Crystal & Space group & System & Theory & Remark & Result \\
\hline
monoclinic InICl$_{2}$ & C2/m & - & r2SCAN+rVV10 & - & magnitude of C$_{Q}$(I) 791 MHz; maximum iodine nuclear quadrupole resonance (NQR) frequency 232 MHz; Cl-site V$_{zz}$ -12.1 ×10²¹ V/m²; electric field gradient asymmetry η at the chlorine nucleus 0.52; magnitude of C$_{Q}$(Cl) 23.8 MHz; maximum chlorine nuclear quadrupole resonance (NQR) frequency 12.4 MHz \\
tetragonal Ru$_{2}$GeSi & P4/mmm & - & r²SCAN & - & wavelength of the reflectance dip 540 nm; dip reflectance 43 % \\
TlDyTe2 & R-3m & - & HSE & - & intrinsic S at T = 600 K (DOS scattering model) 766 μV/K; intrinsic S at T = 900 K (DOS scattering model) 506 μV/K \\
monoclinic YWN$_{3}$ & P2$_{1}$/m & T/K = 600 & r²SCAN & - & median speed of heat-carrying phonons along the highest-κ direction 2.5 km/s; median heat-carrier lifetime in the most thermally conductive direction 3.5 ps \\
cubic Rb$_{2}$NaTmCl$_{6}$ & Fm$\bar{3}$m & - & HSE & - & electronic contribution to the dielectric constant 2.56; refraction index 1.60; Δn 0.000; normal-incidence reflectivity from ε$_{∞}$ 0.053; electronic dipole polarizability 23.3 Å³ per formula unit \\
cubic LiTbNiSn & F$\bar{4}$3m & - & HSE & - & net spin moment 1.50 μB per atom \\
tetragonal UNCl & P4/nmm & T/K = 600 & r²SCAN & - & Λ$_{median}$ of heat-carrying phonons 3.6 nm; median v$_{g}$ (heat carriers) 2.5 km/s; median relaxation time τ of the heat carriers 2.2 ps \\
triclinic BaSiO$_{3}$ & P$\bar{1}$ & - & r²SCAN & - & band gap pressure coefficient 72.8 meV/GPa; computed ∂E$_{g}$/∂(ln V) -4.70 eV; computed slope of the minimum direct gap vs. ln(V/V$_{0}$) -4.76 eV; bulk modulus (K) 64.5 GPa \\
tetragonal NbPt$_{4}$Be$_{3}$ & P4/mmm & - & r²SCAN & - & mean net atomic charge of Nb from Bader analysis 1.13 e; mean net atomic charge of Pt from Bader analysis -1.51 e; mean net atomic charge of Be from Bader analysis 1.64 e \\
P6/mmm ThIr5(0001) on P63/mmc WSe2(0001) & - & - & r2SCAN+rVV10 with HSE06 band edges & this method failed a lab check: a barrier's change between two metals on one substrate & n-type SBH 0.704 eV; p-type SBH 0.712 eV \\
F-43m GaP(110) on Pnma YFeO3(100) & - & - & r2SCAN+rVV10 with HSE06 band edges & - & valence band offset of GaP with respect to YFeO$_{3}$ 2.46 eV; conduction band offset of GaP with respect to YFeO$_{3}$ 1.05 eV \\
tetragonal BaPtGa$_{6}$ & P4/mmm & - & r²SCAN & - & Ba 5d PDOS at E$_{F}$ (states/eV/Ba atom) 0.30; Pt 5d PDOS at E$_{F}$ (states/eV/Pt atom) 0.13; Ga 4s PDOS at E$_{F}$ (states/eV/Ga atom) 0.036; Ga 4p PDOS at E$_{F}$ (states/eV/Ga atom) 0.25 \\
monoclinic LaYCo$_{2}$Sn$_{2}$C & Cm & - & r²SCAN & - & unscreened intraband plasma energy 3.34 eV; minimum Drude plasma frequency over polarization directions 2.56 eV; first (lowest) plasmon energy 14.15 eV; solar absorptivity of the opaque material 51 %; T$_{lum}$ (film thickness 10 nm) 29 %; width of the hyperbolic frequency range 0.00 eV \\
tetragonal CrHfNbO$_{6}$ & P4$_{2}$nm & - & r2SCAN+U & - & Pugh ratio (K/G) 2.09; speed of sound (longitudinal) 7.37 km/s; shear wave velocity 3.99 km/s; average sound velocity 4.45 km/s; Debye temperature T$_{D}$ 588 K; minimum phonon thermal conductivity 1.7 W m⁻¹ K⁻¹ \\
K3Cu2Cl9 & P-3m1 & - & r²SCAN & - & shortest Cu–Cl distance 2.28 Å; shortest K–Cl distance 3.37 Å \\
Hf3Ti3GaSb2 & P-62m & - & r²SCAN & - & magnitude of C$_{Q}$(Ti) 4.29 MHz; maximum titanium nuclear quadrupole resonance (NQR) frequency 0.894 MHz; Ga-site V$_{zz}$ -5.68 ×10²¹ V/m²; electric field gradient asymmetry η at the gallium nucleus 0.00; magnitude of C$_{Q}$(Ga) 23.5 MHz; maximum gallium nuclear quadrupole resonance (NQR) frequency 11.7 MHz \\